Calculated properties

[HSE06 with r2SCAN's spin-orbit shift] phosphorene on Bi2Te3: calculated energy gap of phosphorene = 1.55 eV